{"compound": "tetragonal As5 La4 Zr1", "space_group": "I4", "method": "r2SCAN+rVV10", "As 4s-band center vs. E_F (occupied states) [eV]": -10.45, "arsenic 4p occupation number per atom": 3.8, "As 4p-band center vs. E_F (occupied states) [eV]": -2.51}
{"compound": "rhombohedral Cu1 Ga1 Te2", "space_group": "R3m", "method": "r2SCAN+rVV10", "Te 5s-band center vs. E_F (occupied states) [eV]": -12.24, "tellurium 5p occupation number per atom": 4.4, "Te 5p-band center vs. E_F (occupied states) [eV]": -3.82}
{"compound": "Sn4AsTe3", "space_group": "P4/mmm", "method": "r2SCAN+rVV10", "As 4p-band center vs. E_F (occupied states) [eV]": -2.55, "tellurium 5s occupation number per atom": 1.8, "Te 5s-band center vs. E_F (occupied states) [eV]": -11.48, "tellurium 5p occupation number per atom": 4.3, "Te 5p-band center vs. E_F (occupied states) [eV]": -3.08}
{"compound": "tetragonal Cu3 Sb1 Se4", "space_group": "I4̄2m", "method": "r²SCAN", "Se 4p-band center vs. E_F (occupied states) [eV]": -3.86}
{"compound": "tetragonal Cu1 La1 Ni1 P2", "space_group": "I4̄m2", "method": "r²SCAN", "Cu 3d-band center vs. E_F (occupied states) [eV]": -3.88, "phosphorus 3p occupation number per atom": 3.8, "P 3p-band center vs. E_F (occupied states) [eV]": -4.03}
{"compound": "monoclinic As3 P2 Te1 Y6", "space_group": "C2/m", "method": "r²SCAN", "P 3p-band center vs. E_F (occupied states) [eV]": -2.89, "tellurium 5s occupation number per atom": 1.6, "Te 5s-band center vs. E_F (occupied states) [eV]": -12.55, "tellurium 5p occupation number per atom": 4.5, "Te 5p-band center vs. E_F (occupied states) [eV]": -4.15}
{"compound": "monoclinic Bi2 Se1 Te1 Y4", "space_group": "P2/m", "method": "r2SCAN+rVV10", "Te 5s-band center vs. E_F (occupied states) [eV]": -12.96, "tellurium 5p occupation number per atom": 4.5, "Te 5p-band center vs. E_F (occupied states) [eV]": -4.66, "selenium 4p occupation number per atom": 4.7, "Se 4p-band center vs. E_F (occupied states) [eV]": -5.01}
{"compound": "orthorhombic Sb1 Sn1 Y2", "space_group": "Cmcm", "method": "r2SCAN+rVV10", "Sb 5s-band center vs. E_F (occupied states) [eV]": -9.27, "antimony 5p occupation number per atom": 3.9, "Sb 5p-band center vs. E_F (occupied states) [eV]": -2.41}
{"compound": "La4SbAs3", "space_group": "Pmmm", "method": "r2SCAN+rVV10", "Sb 5p-band center vs. E_F (occupied states) [eV]": -1.56, "arsenic 4s occupation number per atom": 1.6, "As 4s-band center vs. E_F (occupied states) [eV]": -9.61, "arsenic 4p occupation number per atom": 4.0, "As 4p-band center vs. E_F (occupied states) [eV]": -1.64}
{"compound": "orthorhombic Cs2 In1 Mg1 Sb2", "space_group": "Ibam", "method": "r2SCAN+rVV10", "Sb 5s-band center vs. E_F (occupied states) [eV]": -9.42, "antimony 5p occupation number per atom": 4.3, "Sb 5p-band center vs. E_F (occupied states) [eV]": -2.55}
{"compound": "orthorhombic Ba2 In1 Sn1 Te5", "space_group": "Cmc2₁", "method": "r2SCAN+rVV10", "Sn 5s-band center vs. E_F (occupied states) [eV]": -6.35, "tin 5p occupation number per atom": 2.0, "tellurium 5s occupation number per atom": 1.8, "Te 5s-band center vs. E_F (occupied states) [eV]": -10.56, "tellurium 5p occupation number per atom": 4.8, "Te 5p-band center vs. E_F (occupied states) [eV]": -1.93}
{"compound": "tetragonal Cu1 In1 Se2", "space_group": "P4̄m2", "method": "r2SCAN+rVV10", "Se 4p-band center vs. E_F (occupied states) [eV]": -3.75}
{"compound": "orthorhombic La4 S1 Sb2 Te1", "space_group": "Imma", "method": "r2SCAN+rVV10", "Sb 5p-band center vs. E_F (occupied states) [eV]": -2.35, "tellurium 5s occupation number per atom": 1.6, "Te 5s-band center vs. E_F (occupied states) [eV]": -12.13, "tellurium 5p occupation number per atom": 4.3, "Te 5p-band center vs. E_F (occupied states) [eV]": -3.94, "sulfur 3p occupation number per atom": 4.6}
{"compound": "tetragonal As4 Ba4 Nb1", "space_group": "P4₂/nmc", "method": "r2SCAN+rVV10", "As 4p-band center vs. E_F (occupied states) [eV]": -2.61}
{"compound": "hexagonal C2 Hf4 P1 Sb1", "space_group": "P6̄m2", "method": "r²SCAN", "Sb 5p-band center vs. E_F (occupied states) [eV]": -3.74, "phosphorus 3p occupation number per atom": 3.8, "P 3p-band center vs. E_F (occupied states) [eV]": -3.29}
{"compound": "orthorhombic Bi1 Sb2 Y3", "space_group": "Immm", "method": "r2SCAN+rVV10", "Sb 5s-band center vs. E_F (occupied states) [eV]": -9.20, "antimony 5p occupation number per atom": 3.9, "Sb 5p-band center vs. E_F (occupied states) [eV]": -2.34}